Calculated properties

* YNiB2 (space group Pnma, #62): r²SCAN net moment 0.00 μB/formula unit
* Ce3Zr9C8N4 (space group Pmm2, #25): r²SCAN (remark: the magnetic order is undecided) net moment 0.00 μB per formula unit
* ZrCo2Ge2 (space group I4/mmm, #139): r²SCAN magnetic moment per formula unit 0.00 μB
* Ca3BiCoO6 (space group R-3c, #167): r²SCAN magnetic moment per formula unit 0.00 μB
* Sb4Te3Se3 (space group R3m, #160): HSE06+D3 total magnetic moment 0.00 μB per formula unit
* Tb2Ir2Hg (space group C2/c, #15): GGA-PBEsol (remark: 4f moments left out) total spin moment per formula unit 0.00 μB
* MoAu8 (space group I4/mmm): GGA-PBEsol (remark: another spin order may be lower) magnetic moment 1.80 μB/formula unit
* LiMg4AlP4 (space group P3m1, #156): r²SCAN total magnetic moment per formula unit 0.00 μB
* delafossite CuGaO2 (space group R-3m): HSE net magnetic moment 0.00 μB per formula unit
* VHf2SeS5 (space group Cm, #8): HSE (remark: another spin order may be lower) total magnetic moment 1.00 μB per formula unit
* Zr3Au2N2 (space group P63/mmc): r²SCAN net moment 0.00 μB per formula unit
* PdAu2 (space group C2/m, #12): r²SCAN net magnetic moment 0.00 μB/formula unit
* K3LuV2O8 (space group P-3m1): r²SCAN magnetic moment 0.00 μB per formula unit
* Sc3GaN4 (space group Pm-3m): r²SCAN+rVV10 net magnetic moment 0.00 μB per formula unit
* MgCu2-type ZrZn2: HSE magnetic moment 1.16 μB per formula unit
* CsRbIn2F6 (space group R3, #146): r²SCAN net moment per formula unit 0.00 μB
* GdZnGaGe2 (space group P3m1, #156): GGA-PBEsol net moment 6.98 μB/formula unit
* RbAgIn (space group P21/m, #11): r²SCAN magnetic moment 0.00 μB per formula unit
* FeCo5Cd2 (space group I4/mmm, #139): r²SCAN (remark: another spin order may be lower) net moment 11.20 μB/formula unit
* Mo3Ru4Pd (space group P-6m2, #187): r²SCAN net magnetic moment 0.00 μB per formula unit
* HoMgIn (space group P-62m): r²SCAN (remark: 4f moments left out) net moment 0.00 μB/formula unit
* Pb3Cu8ZnO8 (space group C2, #5): r²SCAN+U net moment 0.00 μB/formula unit
* Fe3GeTe2 (space group P63/mmc): r²SCAN (remark: the magnetic order is undecided) net magnetic moment 7.07 μB per formula unit
* InGeSiP (space group Pmc21, #26): r²SCAN+rVV10 total spin moment 0.00 μB/formula unit
* CH4SCl4 (space group P-1, #2): r²SCAN+D4 magnetic moment 0.00 μB per formula unit
* Ir3WO8 (space group Immm, #71): GGA-PBEsol total magnetic moment 0.85 μB per formula unit
* NpNi4As2 (space group P42/mnm, #136): r²SCAN net moment 0.00 μB/formula unit
* YFeScCrN4 (space group C2/m, #12): r²SCAN net magnetic moment 0.00 μB per formula unit
* Fe6In2SnSb (space group P-6m2): r²SCAN (remark: another spin order may be lower) total magnetic moment per formula unit 15.59 μB
* Co2Al9 (space group P21/c, #14): r²SCAN net magnetic moment 0.00 μB/formula unit
* CoPtPdZn (space group Pmm2, #25): optB88-vdW (remark: another spin order may be lower) magnetic moment per formula unit 2.29 μB
* Mg2Cr3MoTe8 (space group R-3m, #166): r²SCAN+rVV10 net magnetic moment per formula unit 12.00 μB